DFT results

tetragonal ScGeTe (P4/nmm, tetragonal), spin-orbit: if heavy | the Boltzmann equation for a metal (r2SCAN, scaled by Ziman's formula, with PBEsol's spin-orbit correction) | r2SCAN Ziman electron-phonon resistivity at 77 K, SOC-corrected where applicable: 6.19 uOhm cm